According to r2SCAN meta-GGA, ZrHf2Sc9 (space group Immm) (-2.25% uniaxial strain parallel to [010]) has a cell volume per atom of 23.8 A^3/atom.
At the r2SCAN meta-GGA level, Sn3InAg4La2 (space group P-4m2) shows a ρλ figure of merit along the worst transport axis of 36.1 ×10⁻¹⁶ Ω m².
At the r2SCAN meta-GGA level, CoLi8N3 (space group C2/m) shows a nearest-neighbour bond length d(Co–N) of 1.80 Å, a nearest-neighbour bond length d(Li–N) of 1.92 Å and a distance between nearest lithium atoms of 2.10 Å.
According to r2SCAN meta-GGA, USc3S6 (space group P2_1/m) has an enthalpy of formation of -2.13 eV/atom.
According to r2SCAN+rVV10, Cs3OAt (space group P6_3/mmc) has an electric field gradient (EFG) Vzz at cesium nuclei of 9.11 ×10²¹ V/m², an electric field gradient asymmetry η at the cesium nucleus of 0.22, an abs(CQ) for Cs of 0.755 MHz, a highest Cs NQR frequency of 0.161 MHz, an electric field gradient (EFG) Vzz at oxygen nuclei of -1.34 ×10²¹ V/m² and an electric field gradient asymmetry η at the oxygen nucleus of 0.00.
At the r2SCAN meta-GGA level, In7Ni2La3 (space group Cmmm) shows an enthalpy of formation of -0.54 eV/atom.
At the r2SCAN meta-GGA level, AgCu2Sc3 (space group P4/mmm) shows a spectral width of the hyperbolic regime of 0.00 eV and an average interband ε₂ between 800 and 2500 nm of 22.
At the r2SCAN meta-GGA level, Ru2MgSb2 (space group I4/mmm) shows a free-carrier plasma energy without interband screening of 3.68 eV, a lowest principal unscreened plasma frequency of 3.49 eV, a first (lowest) plasmon energy of 14.28 eV, an αs (opaque sample) of 53 %, a daylight transmittance of a 10 nm film of 29 % and a spectral width of the hyperbolic regime of 0.00 eV.
According to r2SCAN meta-GGA, Cr7Mo(01-15) (space group R-3m) has a surface energy γ of 2.97 J/m^2.
According to r2SCAN meta-GGA, Pd3RuLa2Ge4(001) (space group P-4m2) (Pd termination above 2 Ge) has a work function φ of 4.51 eV.
According to r2SCAN meta-GGA, farringtonite trimagnesium phosphate has a maximum phonon frequency of 1191 cm^-1, a frequency of the uppermost LO branch as q → 0 of 1191 cm^-1, a mean phonon frequency of 502 cm^-1, a Debye temperature ΘD based on the mean phonon frequency ⟨ω⟩ of 964 K, a widest phononic band gap of 299 cm^-1 and a vibrational energy at 0 K of 93.4 meV atom⁻¹.
At the r2SCAN meta-GGA level, HfZrC (space group Imma) shows an enthalpy of formation of -0.75 eV/atom.
At the r2SCAN meta-GGA level, ordered In0.4Ga0.6As0.4Sb0.6 (space group R3m) (biaxial ε∥ = -0.8%, (0001) plane) shows a strain perpendicular to the (0001) plane of 0.398 %.
At the r2SCAN+rVV10 level, F-43m GaN(111)A on F-43m BP(111)B, fit 3 (remark: not checked against measurements) shows a ΔEv (film relative to the substrate) of -1.51 eV and a ΔEc (film relative to the substrate) of -0.74 eV.
At the r2SCAN shifted to the HSE06 gap level, ScCuSrTe2S (space group Cmcm) shows a n (E ∥ a, λ = 589 nm) of 3.47, a refractive index n along [010] at λ = 589 nm of 3.36 and an index of refraction for c-polarized light (589 nm) of 3.30.
According to r2SCAN+rVV10, C6H6ClNO2S (space group Cc) has a me* (2° from [001]) of 3.0 mₑ and an effective mass of electrons at an angle of 2° to the normal of the (100) plane of 31 mₑ.
According to r2SCAN meta-GGA, Pt9Nb2Sc (space group P4/mmm) has a calculated band gap including spin-orbit coupling of 0.00 eV.
According to r2SCAN meta-GGA, neutral V_Zr in ordered SrHf0.75Zr0.25O3 (space group P-1) (Zr-rich limit) has a formation energy of 16.36 eV.
At the r2SCAN meta-GGA level, InNbTa4 (space group C2/m) shows a calculated energy gap of 0.00 eV.
According to r2SCAN+rVV10, cubic NiMnSb(111) on hexagonal ruthenium(0001) has an interface separation energy of 3.57 J/m^2, a smallest cross-interface atomic separation of 2.31 Å and a contact potential difference Φ(film) − Φ(substrate) of -1.19 eV.
According to r2SCAN meta-GGA, κ-FeMo4Zr9 has a vibrational Helmholtz free energy at 50 K of 27 meV atom⁻¹, a vibrational Helmholtz free energy at 100 K of 23 meV atom⁻¹, a vibrational Helmholtz free energy at 200 K of 3 meV atom⁻¹, a vibrational Helmholtz free energy at 298 K of -28 meV atom⁻¹, a vibrational Helmholtz free energy at 600 K of -168 meV atom⁻¹ and a vibrational Helmholtz free energy at 1000 K of -413 meV atom⁻¹.
According to r2SCAN meta-GGA, RuSnSr4O8 (space group P4/mmm) has a mean-field ordering temperature of 427 K, an asymptotic Curie temperature of 427 K and a width of the magnon spectrum of 345 meV.
At the HSE06 hybrid DFT level, ordered RbLiTe0.5Se0.5 (space group P4mm) shows a calculated energy gap of 3.14 eV.
At the r2SCAN meta-GGA level, Ru2TaZr (space group P4/mmm) shows an electric field gradient (EFG) Vzz at zirconium nuclei of 2.04 ×10²¹ V/m², an electric field gradient asymmetry η at the zirconium nucleus of 0.00, an abs(CQ) for Zr of 8.67 MHz, a highest Zr NQR frequency of 2.60 MHz, an electric field gradient (EFG) Vzz at tantalum nuclei of -1.69 ×10²¹ V/m² and an electric field gradient asymmetry η at the tantalum nucleus of 0.00.